Calculated properties

We ran r²SCAN on Dy4Rh7Sn6 (Im-3m, cubic) (remark: 4f moments left out) and found that its net magnetic moment μ is 0.00 μB/atom. When CsCl-type ScPd is calculated with GGA-PBEsol, the bulk modulus B is 124 GPa. When alpha-Si3N4 is calculated with r²SCAN, the ρ_calc is 3.19 g/cm³, the energy relative to the most stable decomposition products is -497 meV/atom and the cohesive energy is 6.02 eV atom⁻¹. In experiments on it, the density is 3.2 g/cm³ (α, 300 K) and the cohesive energy is 3993.2 kJ/mol, or 5.9124 eV per atom (α). We ran GGA-PBE on LuNiGe2 (Immm) and found that its ρ_calc is 9.09 g/cm³, its energy relative to the most stable decomposition products is -29 meV/atom, its cohesive energy is 4.73 eV atom⁻¹ and its density of states at the Fermi level is 0.37 per eV per atom. We ran HSE06@PBE on scheelite-type BaMoO4 (I4_1/a, tetragonal) and found that its theoretical smallest direct gap is 5.866 eV. As measured, BaMoO4 (I41/a) has an optical gap of 4.5 eV (scheelite, powder, ball-milled 5 h at 500 rpm, crystallite size 24 nm, UV-Vis absorption). We ran r²SCAN on Rb2RhH5 (P4/mmm) and found that its orientation-averaged dn/dp is 18.21 10⁻³ per GPa, its max. stress optical coefficient (SOC) is 18.45 per TPa and its maximum acousto-optic figure of merit M_2 for longitudinal waves is 13.2 10⁻¹⁵ s³/kg. When Ti2Li (P6_3/mmc, hexagonal) is calculated with GGA-PBEsol (remark: without LO-TO splitting), the maximum zone-center phonon frequency (no LO-TO splitting) is 474 cm^-1. When TiSb2 (I4/mcm) (+1.5% biaxial strain in the (001) plane, other dimensions held) is calculated with WC, the theoretical bandgap energy is 0.00 eV. We ran GLLB-SC on hexagonal GeSb4Te7 and found that its theoretical smallest direct gap is 0.320 eV. When UPdAsH (P3m1) is calculated with r²SCAN, the max. atomic moment is 2.24 Bohr magnetons and the magnitude of the spin polarization at the Fermi level is 73 %. We ran an independent-particle absorption spectrum (r²SCAN, shifted to HSE06's gap) on antifluorite Rb2Te and found that its birefringence (λ = 589 nm) is 0.000, its n(589 nm) is 1.98 and its theoretical optical absorption edge minus bandgap is 0.20 eV. When AlSbSe2S (Pnma) is calculated with HSE, the theoretical smallest direct gap is 2.06 eV. When calcite-type LuBO3 is calculated with GGA-PBEsol (remark: without LO-TO splitting), the maximum zone-center phonon frequency (no LO-TO splitting) is 1230 cm^-1. We ran r²SCAN, for one domain at 0 K on KLiBeH4 (P6_3, hexagonal) and found that its absolute value of the piezoelectric charge constant d_33 along the c axis is 3.9 pC/N. We ran r²SCAN on HgInO2 (P6_3/mmc, hexagonal) and found that its DOS within ~0.2 eV of E_F is 0.345 states/eV per atom. We ran HSE on Cs2YInBr6 (P2_1/c, monoclinic) and found that its theoretical smallest direct gap is 3.79 eV. When antifluorite Rb2Se (Fm-3m) is calculated with GW (G0W0@PBEsol), the theoretical bandgap energy is 3.36 eV. We ran PBEsol, quasi-harmonic to first order on NbNi4Ga4 (P6_3/mmc, hexagonal) and found that its α_L (directional mean, 300 K, PBEsol) is 11.4 10⁻⁶/K, its average linear thermal expansion coefficient from 300 to 1000 K calculated with PBEsol is 12.1 10⁻⁶/K, its mode-averaged Grüneisen parameter at 300 K calculated with the PBEsol functional is 1.87 and its thermal pressure coefficient αK_T at 300 K (PBEsol) is 5.43 MPa/K. When ZrPbGeTe (P4/nmm) is calculated with r²SCAN, the formation energy is -0.62 eV atom⁻¹. When SrReF6 (Fm-3m, cubic) is calculated with a test of r²SCAN's magnetic order (no splitting calculated), the HSE06 mean altermagnetic band splitting is 0.000 eV. When Ni4UO5 (I4/m) is calculated with r²SCAN+U, the theoretical bandgap energy is 0.00 eV. When rock-salt CaS (Fm-3m) (at 3 GPa) is calculated with GGA-PBEsol, the theoretical smallest direct gap is 2.911 eV. As measured, CaS (Fm-3m) at ambient pressure has a smallest direct gap of 5.3 eV. We ran r²SCAN on K2AgP (Cmcm, orthorhombic) and found that its ρ_calc is 3.21 g/cm³, its energy relative to the most stable decomposition products is -42 meV/atom and its cohesive energy is 2.44 eV atom⁻¹. When GdYbLuO4 (Pmc2_1, orthorhombic) is calculated with r²SCAN, the energy of the lowest non-ferromagnetic order relative to the ferromagnetic state is 0.0 meV per magnetic atom.